{"formula": "Hf₂TaS₂Se₄", "sg": "Cm, no. 8", "xc": "HSE06+D3(BJ)", "heat of formation [eV atom⁻¹]": -1.39}
{"formula": "SnHfTe₄", "sg": "C2/m, no. 12", "xc": "r²SCAN+D3(BJ)", "heat of formation [eV atom⁻¹]": -0.53}
{"formula": "Ni₂Se₃", "sg": "R3̄, no. 148", "xc": "LDA", "remark": "doubtful: it includes the strain energy of another functional's geometry", "heat of formation [eV atom⁻¹]": -0.32}
{"formula": "Zn₂AuPdTi₈", "sg": "I4/mmm, no. 139", "xc": "PBEsol", "heat of formation [eV atom⁻¹]": -0.30}